When rocksalt titanium nitride is calculated with DFT-PBEsol, the volume of the unit cell is 74.65 Å³, the number of formula units Z is 4 and the volume per atom is 9.331 Å³.
We ran HSE06+D3 on C13H9BrN2O2S (No. 14) and found that its volume of the unit cell is 1257 Å³ and its number of atoms in the cell is 112.
When MgMo2Si2 (No. 127) is calculated with SOGGA, the unit cell volume (Z = 2) is 142.9 Å³.
We ran hybrid DFT (HSE06) on β-silver bismuth selenide and found that its unit cell volume (hexagonal axes, 12 atoms) is 298.9 Å³.